DFT results

Fe2ClF5 (Imm2) by r²SCAN+rVV10 => total magnetic moment 0.00 μB/formula unit
Ba2Ti2NF9 (P2) by r²SCANh => magnetic moment 0.00 μB per formula unit
gold gallium selenide AuGaSe2 (Ibam) by r²SCAN+rVV10 => magnetic moment 0.00 μB/formula unit
iron zirconium iodide FeZr3I3 (P2_1/m) by r²SCAN+rVV10 (remark: the magnetic order is undecided) => net magnetic moment 0.00 μB/formula unit
Co3RhFe2Ga2 intermetallic (Fmmm) by HSE06 (remark: another spin order may be lower) => net moment 10.91 μB per formula unit
barium samarium manganese oxide BaSmMn2O5 (P4/mmm) by r2SCAN (remark: 4f moments left out) => total magnetic moment 0.00 μB per formula unit
NbCrPt6 (P4/mmm) by PBEsol => net magnetic moment per formula unit 3.45 μB
rubidium mercury selenide Rb4HgSe3 (Cc) by r²SCAN+rVV10 => total spin moment per formula unit 0.00 μB
La2YGa2Al3O12 (I41/acd) by r2SCAN => net moment 0.00 μB/formula unit
sodium cerium yttrium sulfide Na3Ce2YS6 (C2/m) by r2SCAN => net magnetic moment per formula unit 2.00 μB
La2Tc3Ni (R-3m) by r2SCAN => total spin moment 0.00 μB per formula unit
Eu2TeCl2 (P-3m1) by r²SCAN+rVV10 => net moment per formula unit 14.0 μB
BaSrHfZrO6 (P4mm) by r²SCAN+rVV10 => total magnetic moment 0.00 μB/formula unit
UAuSn intermetallic (P6_3/mmc) by rVV10 (remark: other calculations of this phase find no net moment) => net magnetic moment per formula unit 2.81 μB
Mg3Au intermetallic (P2_13) by r2SCAN => total magnetic moment 0.00 μB per formula unit
titanium tantalum selenide TiTa2Se4 (C2/m) by SCAN => magnetic moment per formula unit 1.40 μB
SrGaO(BO3) (Pnma) by HSE06 => total magnetic moment per formula unit 0.00 μB
terbium nickel silicide TbNi2Si3 (I4/mmm) by r2SCAN (remark: 4f moments left out; the magnetic order is undecided) => net magnetic moment 0.39 μB/formula unit
YbV31C31H (C2/m) by r2SCAN => total spin moment 0.00 μB per formula unit
PdMn intermetallic (P4/mmm) by PBEsol+SOC => total spin moment per formula unit 0.00 μB
potassium uranium selenide KU2Se6 (Immm) by r2SCAN (remark: the magnetic order is undecided) => net magnetic moment 4.14 μB per formula unit
Cd16Zn15InNTe31 (Cm) by HSEsol => magnetic moment 0.00 μB/formula unit
Li7N2Br (R3m) by r²SCAN+rVV10 => total spin moment per formula unit 0.00 μB
manganese niobium sulfide Mn2NbS6 (C2/m) by r²SCAN+U+rVV10 (remark: the magnetic order is undecided) => total magnetic moment 6.9 μB per formula unit
Fe5Ni2 intermetallic (I4/mmm) by r2SCAN (remark: the magnetic order is undecided) => magnetic moment per formula unit 15.10 μB
Ni2Tl3 (P-3m1) by r2SCAN => net moment 0.00 μB/formula unit
Ag2CdGeTe4 (I-4) by HSE06+D3 => net moment 0.00 μB per formula unit
Hg6SiAs2S2F6 (R3m) by r²SCAN+rVV10 => magnetic moment 0.00 μB per formula unit
tungsten osmium carbide W2OsC (R-3m) by r2SCAN => magnetic moment 0.00 μB/formula unit
Cr3Te2Se (P-6m2) by PBEsol (remark: another spin order may be lower) => net moment 11.79 μB per formula unit
CoPO4 (Cmcm) by r²SCAN+U => magnetic moment 0.00 μB/formula unit
K4H3(OH) (R3m) by rev-vdW-DF2 => net magnetic moment per formula unit 0.00 μB